DFT results

Mg3P3Y (P6_3/mmc, #194) by DFT (r2SCAN) -> hole mass (in the ab plane) 2.0 m_e, hole mass (along c) 0.30 m_e
BeNa2Se2 (Ibam, #72) by DFT (r2SCAN) -> quadrupole coupling size (Be) 0.019 MHz, highest NQR line (Be) 0.010 MHz, field gradient Vzz (Se) -10.1 ×10²¹ V/m², field gradient's asymmetry (Se) 0.11
S2Sb2Se (C2/m, #12), holes in the valence band by HSE06 with spin–orbit coupling -> Seebeck coefficient at 900 K (doping 1e+18 per cm³) 664 μV/K, Seebeck coefficient at 900 K (doping 1e+19 per cm³) 469 μV/K, Seebeck coefficient at 900 K (doping 1e+20 per cm³) 278 μV/K, Seebeck coefficient at 900 K (doping 1e+21 per cm³) 124 μV/K
C4H12F6N2Si (C2/c, #15) by r2SCAN+rVV10 -> electrons per atom (filled shells, N 2p) 3.8, band centre from the valence band top (filled shells, N 2p) -5.56 eV, electrons per atom (filled shells, H 1s) 0.6, band centre from the valence band top (filled shells, H 1s) -4.19 eV, electrons per atom (filled shells, Si 3p) 0.6, band centre from the valence band top (filled shells, Si 3p) -3.87 eV
BeBrI3Na2 (Cm, #8), at the lattice parameters of BeAg2I3Br by DFT (PBEsol) -> lowest optical phonon at the zone centre (negative if imaginary) -27.88 cm⁻¹, mean electronic relative permittivity 3.383, long-wavelength refractive index (mean over directions) 1.839
HgZn2S3 (R3m) by mBJ -> hole mass (harmonic mean over directions) 0.674 m_e
GeSnTb (Cmcm, #63) by DFT (r2SCAN) -> resistivity at 300 K (a) 18 μΩ cm, resistivity at 300 K (b) 54 μΩ cm, resistivity at 300 K (c) 12 μΩ cm
InAs(001) covered by Hf3Si2 by r2SCAN with HSE06 band edges (remark: this method failed a lab check: a barrier's change between two contacts on one III–V crystal; this method failed a lab check: a barrier's change between two nitrides or other such compounds on Si or Ge) -> electron barrier -0.376 eV, hole barrier 0.625 eV
O8RuSr4Ti (Cmmm, #65) by BEEF-vdW (remark: doubtful: it includes the strain energy of another functional's geometry) -> energy of mixing from Sr2TiO4 and Sr2RuO4 in the I4/mmm structure -6.877 meV/atom
GeNb3O24P6 (R3, #146) by DFT (r2SCAN) -> elastic constant (C11) 139 GPa, elastic constant (C12) 20.2 GPa, elastic constant (C13) 49.3 GPa, elastic constant (C33) 70.8 GPa, elastic constant (C44) 53.0 GPa, elastic constant (C14) -9.1 GPa
La2Ni2Zn (Immm, #71) by DFT (r2SCAN) -> field gradient Vzz (La) -8.20 ×10²¹ V/m², field gradient's asymmetry (La) 0.68, quadrupole coupling size (La) 40.9 MHz, highest NQR line (La) 8.32 MHz, field gradient Vzz (Ni) 6.18 ×10²¹ V/m², field gradient's asymmetry (Ni) 0.01
silver orthovanadate (Ag3VO4) (Imm2, #44) by DFT (PBEsol) -> theoretical smallest direct gap 0.798 eV